Calculated properties

TaSbS5 (space group I4mm) | DFT-PBE | cell volume V: 525.6 Å³ | number of atoms in the cell: 14
perovskite YGaO3 | r2SCAN+D3(BJ)-ATM | cell volume V (Z = 4): 218.3 Å³